WPt2 (space group I4/mmm, tetragonal) was studied in r²SCAN+SOC, where its atomic volume equals 15.5 Å3/atom.
Within r²SCAN+rVV10, CsK3Tl2Br6 (space group C2/m, monoclinic) is found to have an atomic volume of 37.2 Å3/atom.
BaWS4 (space group P21/c) was studied in r²SCAN+rVV10, where its atomic volume equals 28.1 Å3/atom.
kesterite Cu2ZnGeS4 (-2% axial strain in the [110] direction) was studied in PET-OMat-S (machine-learned potential), where its atomic volume equals 18.9 Å3/atom.
In6AlSb7 (space group R3m, rhombohedral) (-1% axial strain in the [0001] direction) was studied in PET-OMAD-S (machine-learned potential), where its atomic volume equals 33.6 Å3/atom.
Within OFR2, Sc2GeSe (space group P3m1, trigonal) is found to have an atomic volume of 20.6 Å3/atom.
Within r2SCAN meta-GGA, FeCo6Al5 (space group Cmmm, orthorhombic) is found to have an atomic volume of 11.4 Å3/atom.
Within r²SCAN+rVV10, KEuZnTe3 (space group Cmcm, orthorhombic) is found to have an atomic volume of 33.5 Å3/atom.
Within PET-OMat-S+D3(BJ) (machine-learned potential), YScIn2N4 (space group I4/mmm, tetragonal) (at 16 gigapascals) is found to have an atomic volume of 11.9 Å3/atom.
TiNb2Mo (space group Immm, orthorhombic) was studied in r2SCAN meta-GGA, where its atomic volume equals 17.1 Å3/atom.
Within vdW-DF-C09, CoIr3 (space group Pm-3m) is found to have an atomic volume of 13.2 Å3/atom.
Within r²SCAN+rVV10, Y7OsBr12 (space group R-3) is found to have an atomic volume of 30.7 Å3/atom.
Within r²SCAN+rVV10, MgCoS2 (space group Pmn21, orthorhombic) is found to have an atomic volume of 17.5 Å3/atom.
Ga2AsP (space group Pmc21, orthorhombic) was studied in r²SCAN+rVV10, where its atomic volume equals 21.2 Å3/atom.
tetragonal SrCuO2 (-0.75% axial strain in the [001] direction) was studied in HISS, where its atomic volume equals 12.9 Å3/atom.
Within GGA-PBEsol, SrPtSi2 (space group R-3m, rhombohedral) is found to have an atomic volume of 20.2 Å3/atom.